## Ir3NbRu6Cu6 (#156)
DFT-r2SCAN results
unit cell volume (16 atoms): 214.7 Å³

## TiHfSiGe (#11)
DFT-r2SCAN results
unit cell volume: 131.6 Å³
number of formula units Z: 2

## PtSSe (#6)
HSE06+D3 results
unit cell volume: 236.9 Å³
number of atoms in the cell: 12
volume per atom: 19.74 Å³

## SnMnAgSe4 (#74)
DFT-r2SCAN results
remark: doubtful
unit cell volume: 681.0 Å³
number of atoms in the cell: 28

## V2RuAg (P4/mmm)
DFT-r2SCAN results
unit cell volume (Z = 3): 174.7 Å³
volume per atom: 14.56 Å³

## NiAgSn8 (C222)
HISS results
unit cell volume (Z = 2): 476.3 Å³
volume per atom: 23.81 Å³

## SnGeSiO6 (P2)
rigid-ion Morse (force field) results
unit cell volume (9 atoms): 161.9 Å³
volume per atom: 17.98 Å³

## WCuPb2O6 (#12)
DFT-PBEsol results
unit cell volume (Z = 2): 251.2 Å³